Calculated properties

Ba$_2$EuCmO$_6$ (Fm$\bar{3}$m, no. 225) by r2SCAN meta-GGA -> valence band effective density of states N$_v$ at room temperature 2.1e+20 cm^-3, valence-band separation E$_{v1}$ − E$_{v2}$ within the VBM spin channel 0.01 eV, depth of the opposite-spin valence-band top below the VBM 1.16 eV
Ba$_2$PdAg$_3$In$_4$ (P$\bar{4}$m2, no. 115) by r2SCAN meta-GGA -> reflectivity for light of wavelength 450 nm 52 %, reflectivity for light of wavelength 550 nm 69 %, reflectivity for light of wavelength 633 nm 71 %, reflectivity for light of wavelength 650 nm 70 %
boron nitride (BN) (P$\bar{6}$m2, no. 187), at 600 K by r2SCAN+rVV10 -> frequency at 50% cumulative lattice thermal conductivity 499 cm^-1, frequency at 90% cumulative lattice thermal conductivity 831 cm^-1
WPd$_6$Au (P4/mmm, no. 123) by r2SCAN meta-GGA -> plasma frequency ω$_p$ 3.31 eV, Fermi velocity v$_F$ (rms) 4.40 ×10⁵ m/s, ρ$_{0λ}$ product 22.4 ×10⁻¹⁶ Ω m², minimum plasma frequency 1.66 eV, ω$_p$,max 3.88 eV, ρ × λ (best axis) 16.5 ×10⁻¹⁶ Ω m²